Li2ZrN2 in P-3m1 | r²SCAN+rVV10 | net magnetic moment 0.00 μB/formula unit
CoTi in Pm-3m | PBEsol | net magnetic moment 0.71 μB/formula unit
S3SeSnV in P3m1 | LDA (remark: another spin order may be lower) | net magnetic moment 1.05 μB/formula unit
1T-CrTe2 | PBE+D3 (remark: D3 may have made this false) | net magnetic moment 2.42 μB/formula unit
CaPbS2 in I41/amd | vdW-DF-cx | net magnetic moment 0.00 μB/formula unit
F4MnNi in Cmmm | LDA+U (remark: not the ground state) | net magnetic moment 7.00 μB/formula unit
N17Nb16 in I-4m2 | PBEsol | net magnetic moment 0.00 μB/formula unit
CuMgO4Zn2 in P3m1 | WC | net magnetic moment 0.43 μB/formula unit
As3Mn4P in Pm | HSE06 (remark: another spin order may be lower) | net magnetic moment 11.32 μB/formula unit
BaO6Se2Zn in P212121 | r²SCANh | net magnetic moment 0.00 μB/formula unit
GaGeYb in P63/mmc | r2SCAN | net magnetic moment 0.00 μB/formula unit
CaNaSe3Y in Imm2 | r²SCAN+rVV10 | net magnetic moment 0.00 μB/formula unit
SrCaPd in F-43m | r2SCAN | net magnetic moment 0.00 μB/formula unit
Co2NiTa in P4/mmm | PBEsol | net magnetic moment 0.76 μB/formula unit
OY in R-3m | r2SCAN | net magnetic moment 0.00 μB/formula unit
FeO4Ta in P2/c | HSE06 (remark: other calculations of this phase find no net moment) | net magnetic moment 5.00 μB/formula unit
FeK4O12Te3 in R-3m | r2SCAN | net magnetic moment 0.00 μB/formula unit
FeSiY in P4/nmm | r2SCAN | net magnetic moment 2.99 μB/formula unit
LaTa2N4 in Cmcm | r2SCAN | net magnetic moment 0.00 μB/formula unit
Mg6ZnCoO8 in P4/mmm | r²SCAN+U | net magnetic moment 0.00 μB/formula unit
O8V3Zn in Cm | r²SCAN+U | net magnetic moment 1.00 μB/formula unit
AgCNS in P63mc | r2SCAN | net magnetic moment 0.00 μB/formula unit
PX-phase O3PbTi | PBE | net magnetic moment 0.00 μB/formula unit
FeHfIrTi in F-43m | r2SCAN | net magnetic moment 0.99 μB/formula unit